Computed values

formula & space group & functional & result \\
\hline
Mg3Ga & I4/mmm & DFT (r2SCAN) & ε2 at 3 eV excluding the intraband (Drude) term 5.9; ε2 at 5 eV excluding the intraband (Drude) term 1.2 \\
AuSc4TeSe2 & P2/m & DFT (r2SCAN) & ε2 at 0.5 eV excluding the intraband (Drude) term 39; ε2 at 0.75 eV excluding the intraband (Drude) term 34; ε2 at 1 eV excluding the intraband (Drude) term 24; ε2 at 1.25 eV excluding the intraband (Drude) term 18; ε2 at 1.5 eV excluding the intraband (Drude) term 13; ε2 at 2 eV excluding the intraband (Drude) term 10 \\
Al₆Ga₃Ag & Cmc2₁, orthorhombic & DFT (r2SCAN) & ε2 at 3 eV excluding the intraband (Drude) term 9.0; ε2 at 5 eV excluding the intraband (Drude) term 2.1 \\
La₃N₂ & P3̄m1, trigonal & r2SCAN+rVV10 & ε2 at 0.5 eV excluding the intraband (Drude) term 31; ε2 at 0.75 eV excluding the intraband (Drude) term 24; ε2 at 1 eV excluding the intraband (Drude) term 20; ε2 at 1.25 eV excluding the intraband (Drude) term 12; ε2 at 1.5 eV excluding the intraband (Drude) term 8.7; ε2 at 2 eV excluding the intraband (Drude) term 5.2 \\
AgMg₅Sc₆ & Cmmm, orthorhombic & DFT (r2SCAN) & ε2 at 3 eV excluding the intraband (Drude) term 6.5; ε2 at 5 eV excluding the intraband (Drude) term 6.2 \\
Ta2MnCo3 & R-3m & DFT (r2SCAN) & ε2 at 0.5 eV excluding the intraband (Drude) term 94; ε2 at 0.75 eV excluding the intraband (Drude) term 54; ε2 at 1 eV excluding the intraband (Drude) term 49; ε2 at 1.25 eV excluding the intraband (Drude) term 50; ε2 at 1.5 eV excluding the intraband (Drude) term 46; ε2 at 2 eV excluding the intraband (Drude) term 29 \\
IrRhLa₂ & Amm2, orthorhombic & DFT (r2SCAN) & ε2 at 3 eV excluding the intraband (Drude) term 18; ε2 at 5 eV excluding the intraband (Drude) term 8.8 \\
YPt2Al9 & I41/amd & DFT (r2SCAN) & ε2 at 0.5 eV excluding the intraband (Drude) term 96; ε2 at 0.75 eV excluding the intraband (Drude) term 89; ε2 at 1 eV excluding the intraband (Drude) term 59; ε2 at 1.25 eV excluding the intraband (Drude) term 48; ε2 at 1.5 eV excluding the intraband (Drude) term 41; ε2 at 2 eV excluding the intraband (Drude) term 31 \\